Computed values

* Li2RhSi3 (space group P6_3/mmc, #194), element: Si: a learned potential, harmonic, at constant volume, on a structure that the potential relaxed and DFT didn't harmonic vibrational heat capacity at T = 298 K using a machine-learning force field (MLFF) 129.6 J/(mol K)
* B2 rhodium aluminide (RhAl) (space group Pm-3m, #221): PET-OMAD-S (machine-learned potential) direction-averaged CLTE at room temperature 9.519 10⁻⁶/K, Grüneisen coefficient at a temperature of 300 K 1.919, constant-pressure heat capacity at room temperature 45.40 J/(mol K), entropy S at T = 298.15 K 50.68 J/(mol K)
* Tl2PbSb (space group P4/nmm): PBEsol, quasi-harmonic to first order, at constant pressure, with the electrons' part, if any molar heat capacity Cp at room temperature using the PBEsol functional 105.6 J/(mol K)
* YNiSi (space group P-6m2): r2SCAN, harmonic first phonon band gap edge ratio from r2SCAN (upper/lower, 1 when there is no gap) 1.27, r2SCAN-calculated energy of zero-point motion 35.3 meV atom⁻¹, lattice vibrational entropy (r2SCAN, T = 298 K) 93.6 J/(mol K)
* rock-salt barium selenide (BaSe) (space group Fm-3m, #225), at 1.5 GPa: PET-OMAD-S (machine-learned potential) direction-averaged CLTE at room temperature 13.50 10⁻⁶/K, Grüneisen coefficient at a temperature of 300 K 1.505, constant-pressure heat capacity at room temperature 49.78 J/(mol K), entropy S at T = 298.15 K 90.64 J/(mol K) [measured: BaSe (Fm-3m) at ambient pressure: standard entropy 89.6 J/(mol K) (298 K)]
* LiSi8 (space group P-6m2, #187): PBEsol, harmonic ω_upper/ω_lower for the first phonon band gap (PBEsol, 1 if none) 1, PBEsol zero-point energy 55.5 meV atom⁻¹, phonon entropy at 298 K calculated with the PBEsol functional 196.2 J/(mol K)
* ZnCdTe2 (space group P-4m2): PBEsol direction-averaged CLTE at room temperature 6.748 10⁻⁶/K, Grüneisen coefficient at a temperature of 300 K 0.721, constant-pressure heat capacity at room temperature 97.20 J/(mol K), entropy S at T = 298.15 K 176.76 J/(mol K)
* stannite Cu2ZnGeS4 (space group I-42m): PET-OMAD-S (machine-learned potential) lowest optical phonon frequency at Γ (imaginary shown as negative) 80.19 cm^-1, direction-averaged CLTE at room temperature 7.588 10⁻⁶/K, Grüneisen coefficient at a temperature of 300 K 0.911, constant-pressure heat capacity at room temperature 181.28 J/(mol K), entropy S at T = 298.15 K 242.24 J/(mol K)
* potassium chloride (KCl), at 4 GPa: PBEsol constant-pressure heat capacity at room temperature 48.64 J/(mol K), entropy S at T = 298.15 K 72.68 J/(mol K) [measured: KCl (Fm-3m) at ambient pressure: heat capacity 51.3 J/(mol K) (298 K), standard entropy 19.8 cal/(mol K) (298 K, heat capacity integration)]
* LiIr2Sb (space group Fm-3m, #225), element: Sb: PBEsol, harmonic ω_upper/ω_lower for the first phonon band gap (PBEsol, 1 if none) 1.38, PBEsol zero-point energy 38.2 meV atom⁻¹, phonon entropy at 298 K calculated with the PBEsol functional 126.0 J/(mol K), harmonic Cv(298 K) from PBEsol 90.0 J/(mol K), Sb-projected mean phonon frequency from PBEsol 176 cm^-1, Sb RMS thermal displacement per Cartesian direction at 298 K from PBEsol 0.063 Å
* half-Heusler hafnium nickel tin (HfNiSn), element: Sn: PBEsol, harmonic ω_upper/ω_lower for the first phonon band gap (PBEsol, 1 if none) 1.09, PBEsol zero-point energy 30.6 meV atom⁻¹, phonon entropy at 298 K calculated with the PBEsol functional 99.3 J/(mol K), harmonic Cv(298 K) from PBEsol 70.5 J/(mol K), Sn-projected mean phonon frequency from PBEsol 154 cm^-1, Sn RMS thermal displacement per Cartesian direction at 298 K from PBEsol 0.064 Å
* dicalcium hexaborate (Ca2B6O11) (space group P2_1/c, #14), element: Ca: a learned potential, harmonic, on a structure that the potential relaxed and DFT didn't MLIP ratio of the top to the bottom of the first phonon gap (1 if gapless) 1.06, zero-point energy from a machine-learned potential 120.6 meV atom⁻¹, harmonic lattice entropy at 298 K from ML force field phonons 201 J/(mol K), Ca-projected average phonon frequency ⟨ω⟩ (ML potential) 223 cm^-1, MLIP-predicted per-axis RMS thermal displacement of Ca atoms at 298 K 0.079 Å
* BaLa2PtO5 (space group P4/mbm, #127), element: Ba: r2SCAN, harmonic, at constant volume r2SCAN harmonic phonon heat capacity at 298 K 191.7 J/(mol K)
* CsCl-type MgRh: PBEsol direction-averaged CLTE at room temperature 11.88 10⁻⁶/K, Grüneisen coefficient at a temperature of 300 K 1.746, constant-pressure heat capacity at room temperature 47.16 J/(mol K), entropy S at T = 298.15 K 59.76 J/(mol K)
* ZnTe (space group F-43m): PBEsol direction-averaged CLTE at room temperature 7.843 10⁻⁶/K, Grüneisen coefficient at a temperature of 300 K 0.835, constant-pressure heat capacity at room temperature 48.36 J/(mol K), entropy S at T = 298.15 K 81.96 J/(mol K) [measured: linear thermal expansion coefficient 8.19 10⁻⁶/K (cubic, 283 K), Grüneisen parameter 0.07 (zincblende, low-temperature limit, from thermal expansion), heat capacity 50.2 J/(mol K) (300 K), standard entropy 77.8 J/(mol K) (zincblende, 298 K)]
* NaLi2Y3S6 (space group C2/m, #12): PBEsol relative permittivity εr (electronic contribution, averaged over directions) 5.856, direction-averaged CLTE at room temperature 21.75 10⁻⁶/K, Grüneisen coefficient at a temperature of 300 K 1.705, constant-pressure heat capacity at room temperature 286.1 J/(mol K), entropy S at T = 298.15 K 354.1 J/(mol K), n_avg (long-wavelength limit, mean over directions) 2.420
* YScAlN3 (space group P3m1, #156): PBEsol entropy S at T = 298.15 K 100.44 J/(mol K)
* ThPtGe (space group P63mc): PBEsol, harmonic ω_upper/ω_lower for the first phonon band gap (PBEsol, 1 if none) 1.42, PBEsol zero-point energy 21.9 meV atom⁻¹, phonon entropy at 298 K calculated with the PBEsol functional 128.7 J/(mol K), harmonic Cv(298 K) from PBEsol 72.3 J/(mol K)
* Cs2PaUO6 (space group Fm-3m, #225): harmonic phonons (r2SCAN+U, with PBE+U's Born charges) phonon zero-point energy EZP from r2SCAN with a Hubbard U correction 43.3 meV atom⁻¹, lattice vibrational entropy at 298 K from r²SCAN+U harmonic phonons 280 J/(mol K), vibrational heat capacity Cv at 298 K from r2SCAN+U harmonic phonons 220 J/(mol K)
* vacancy-ordered double perovskite cesium hexabromopalladate (Cs2PdBr6) (space group Fm-3m, #225): PET-MAD, harmonic (on a structure that the potential relaxed and DFT didn't) MLIP ratio of the top to the bottom of the first phonon gap (1 if gapless) 1.41, zero-point energy from a machine-learned potential 18.5 meV atom⁻¹, harmonic lattice entropy at 298 K from ML force field phonons 442.8 J/(mol K), harmonic vibrational heat capacity at T = 298 K using a machine-learning force field (MLFF) 218.7 J/(mol K)
* A15 trivanadium silicide (V3Si) (space group Pm-3n, #223): PBEsol direction-averaged CLTE at room temperature 7.209 10⁻⁶/K, Grüneisen coefficient at a temperature of 300 K 1.484, constant-pressure heat capacity at room temperature 92.96 J/(mol K), entropy S at T = 298.15 K 97.20 J/(mol K) [measured: linear thermal expansion coefficient 8 10⁻⁶/K (293 to 893 K), heat capacity 90.8 J/(mol K) (298.15 K), standard entropy 97.9 J/(mol K) (cubic, 298 K)]
* Pr3Ta2N6 (space group I4/mmm, #139): PBEsol, quasi-harmonic to first order, at constant pressure, with the electrons' part, if any molar heat capacity Cp at room temperature using the PBEsol functional 227 J/(mol K)
* rock-salt sodium fluoride (NaF) (space group Fm-3m, #225): PBE direction-averaged CLTE at room temperature 33.63 10⁻⁶/K, Grüneisen coefficient at a temperature of 300 K 1.585, constant-pressure heat capacity at room temperature 47.68 J/(mol K), entropy S at T = 298.15 K 53.00 J/(mol K) [measured: linear thermal expansion coefficient 36 10⁻⁶/K (NaCl type), Grüneisen parameter 1.51 (NaCl structure, from thermal data), heat capacity 46.8 J/(mol K) (298 K), standard entropy 51.2 J/(mol K) (cubic, 298 K)]
* RbAc2CuTeSe3 (space group Cmcm): PBEsol, harmonic phonon entropy at 298 K calculated with the PBEsol functional 369.6 J/(mol K), min ωph(q) over cell-doubling q (PBEsol, < 0 if imaginary) 11 cm^-1, highest zone-centre vibrational frequency in PBEsol neglecting LO–TO splitting 179 cm^-1, average phonon frequency (PBEsol) 100 cm^-1, PBEsol zero-point energy 18.6 meV atom⁻¹, ω_upper/ω_lower for the first phonon band gap (PBEsol, 1 if none) 1.2
* InAl2N3 (space group I-4m2, #119): PBEsol lowest optical phonon frequency at Γ (imaginary shown as negative) 156.6 cm^-1, direction-averaged CLTE at room temperature 3.487 10⁻⁶/K, Grüneisen coefficient at a temperature of 300 K 0.793, constant-pressure heat capacity at room temperature 101.52 J/(mol K), entropy S at T = 298.15 K 86.46 J/(mol K)
* TlCaF3 (space group R-3): a learned potential, harmonic, at constant volume, on a structure that the potential relaxed and DFT didn't harmonic vibrational heat capacity at T = 298 K using a machine-learning force field (MLFF) 113.5 J/(mol K)
* Rh3H8 (space group Pm-3m, #221), temperature: 300: PET-MAD, anharmonic (SCPH), at 300 K, on a structure that the potential relaxed and DFT didn't SCPH atomic volume at room temperature using a machine learning interatomic potential 6.86 Å^3/atom, vibrational entropy at room temperature from SCPH with a machine-learning potential 120 J/(mol K)
* Li2AgIn (space group F-43m): PBEsol lowest optical phonon frequency at Γ (imaginary shown as negative) 129.5 cm^-1, direction-averaged CLTE at room temperature 21.61 10⁻⁶/K, Grüneisen coefficient at a temperature of 300 K 1.523, constant-pressure heat capacity at room temperature 94.40 J/(mol K), entropy S at T = 298.15 K 131.88 J/(mol K)
* RbKPtC2 (space group P2_1/m, #11): a learned potential, quasi-harmonic to first order, at constant pressure, on a structure that the potential relaxed and DFT didn't MLIP-predicted specific heat at constant pressure at room temperature 105.5 J/(mol K)
* InAl3P4 (space group I-42m): PBEsol lowest optical phonon frequency at Γ (imaginary shown as negative) 101.9 cm^-1, direction-averaged CLTE at room temperature 2.884 10⁻⁶/K, Grüneisen coefficient at a temperature of 300 K 0.434, constant-pressure heat capacity at room temperature 169.36 J/(mol K), entropy S at T = 298.15 K 192.96 J/(mol K)
* Li3Cu2O4 (space group C2/m, #12), double counting: following, kelvin: 600: PBEsol+DMFT at 600 K magnetic-ion character at the poorer band edge in DMFT, set to 0 if gapless or if a wide band determines the gap 0.0 %, electronic heat capacity coefficient by DMFT 30.6 mJ/(mol K²)
* thallium bismuth telluride (TlBiTe2) (space group C2/m, #12): PET-OMAD-S (machine-learned potential) direction-averaged CLTE at room temperature 21.87 10⁻⁶/K, Grüneisen coefficient at a temperature of 300 K 1.684, constant-pressure heat capacity at room temperature 102.00 J/(mol K), entropy S at T = 298.15 K 220.44 J/(mol K)